Calculated properties

Task: estimate the r²SCAN result for MgHfTaN₃ (P6̄m2, hexagonal).
Answer: cell volume V 130.3 Å³ and number of formula units Z 2

Q: What does r²SCAN give for CsCl-type TmCd (Pm-3m)?
A: The cell volume V is 49.40 Å³ and the number of formula units Z is 1.

Task: estimate the PBEsol result for L12 MnNi₃.
Answer: cell volume V 43.05 Å³, number of formula units Z 1 and volume per atom 10.76 Å³

Task: estimate the PET-OMat-S (machine-learned potential) result for ordered Sn₀.₅Ge₀.₅Sb₂Se₄ (P2/m, monoclinic).
Answer: cell volume V (14 atoms) 363.3 Å³

Task: estimate the PBE result for ScBC₅ (Pmc2₁, orthorhombic).
Answer: cell volume V (Z = 2) 127.3 Å³ and volume per atom 9.090 Å³

Q: What does PBEsol give for HgHfBr₆ (R3̄, rhombohedral)?
A: The cell volume V (hexagonal axes) is 701.0 Å³, the number of atoms in the cell is 24 and the volume per atom is 29.21 Å³.

Q: What does PBEsol give for TiNb₃MoNi (I4/mmm, tetragonal)?
A: The cell volume V (Z = 4) is 377.6 Å³.

Task: estimate the PBE result for ordered Cd₀.₂Hg₀.₈Se (R3m, rhombohedral).
Answer: cell volume V (hexagonal axes) 925.1 Å³ and number of atoms in the cell 30

Task: estimate the PBEsol result for RuCo₅Cu₂ (Immm, orthorhombic).
Answer: cell volume V (16 atoms) 175.9 Å³

Q: What does r²SCAN give for Li₄Sr₂CaAs₄ (Immm, orthorhombic)?
A: The cell volume V is 455.6 Å³ and the number of formula units Z is 2.

Task: estimate the r²SCAN result for SiGe₅N₈ (Pm, monoclinic).
Answer: cell volume V 168.2 Å³ and number of formula units Z 1

Q: What does LDA give for CaCu₂O₂ (I4₁/amd, tetragonal)?
A: The cell volume V (Z = 4) is 246.1 Å³ and the volume per atom is 12.30 Å³.

Task: estimate the HSE06 result for Y₃FeMg₅ (P6̄2m, hexagonal) (remark: not the ground state).
Answer: cell volume V (Z = 1) 229.0 Å³

Q: What does r²SCAN give for β-TeO₃?
A: The cell volume V (hexagonal axes, 24 atoms) is 276.9 Å³.

Q: What does HSE06 give for ordered Ba₀.₅Sr₀.₅MoO₄ (Pm, monoclinic)?
A: The cell volume V is 201.1 Å³, the number of atoms in the cell is 12 and the volume per atom is 16.76 Å³.

Q: What does rSCAN give for V₆RhSi (Pm3̄, cubic)?
A: The cell volume V is 104.5 Å³ and the number of atoms in the cell is 8.

Q: What does r²SCAN give for PtAl2 (Pnma)?
A: The cell volume V (12 atoms) is 185.2 Å³.

Task: estimate the PBE result for ordered Al₂As₀.₂₅P₀.₇₅Bi (R3m, rhombohedral).
Answer: cell volume V (hexagonal axes) 1289 Å³ and number of atoms in the cell 48

Task: estimate the LDA result for Sn4C3Ge (P3m1).
Answer: cell volume V 141.6 Å³, number of atoms in the cell 8 and volume per atom 17.70 Å³

Q: What does PBEsol give for RbKMgSnTe₄ (I222, orthorhombic)?
A: The cell volume V is 542.8 Å³ and the number of atoms in the cell is 16.

Task: estimate the r²SCAN result for WFe2Ir (I-4m2).
Answer: cell volume V (8 atoms) 106.8 Å³

Q: What does r²SCAN give for TaMn4Mo5 (P4/mmm) (remark: doubtful)?
A: The cell volume V is 147.5 Å³ and the number of formula units Z is 1.

Task: estimate the PBEsol result for LuRu₂GeSi (Fmm2, orthorhombic).
Answer: cell volume V 328.1 Å³ and number of formula units Z 4

Q: What does HSE06 give for HfZr₂CN₂ (Imm2, orthorhombic)?
A: The cell volume V (Z = 2) is 145.2 Å³.

Q: What does PBE give for Au (Im-3m)?
A: The cell volume V is 36.01 Å³ and the number of atoms in the cell is 2.

Q: What does r²SCAN give for ordered Sc₀.₅Al₀.₅N (Cmmm, orthorhombic)?
A: The cell volume V (24 atoms) is 240.2 Å³.

Task: estimate the SevenNet-l3i5 (machine-learned potential) result for Ru3Cu7 (Cm).
Answer: cell volume V (Z = 2) 253.9 Å³ and volume per atom 12.70 Å³

Task: estimate the r²SCAN result for clinopyroxene CaMgGe₂O₆.
Answer: cell volume V (40 atoms) 474.8 Å³

Task: estimate the PET-OMAD-S (machine-learned potential) result for zinc-blende ZnS (F-43m).
Answer: cell volume V 153.8 Å³, number of formula units Z 4 and volume per atom 19.22 Å³

Q: What does r²SCAN give for TiCuGe (Pnma, orthorhombic)?
A: The cell volume V is 172.4 Å³, the number of atoms in the cell is 12 and the volume per atom is 14.37 Å³.

Task: estimate the rVV10 result for BN (Fmm2, orthorhombic).
Answer: cell volume V (8 atoms) 73.14 Å³

Q: What does HSE06 give for NbRhNi (P6₃/mmc, hexagonal)?
A: The cell volume V (6 atoms) is 82.10 Å³ and the volume per atom is 13.68 Å³.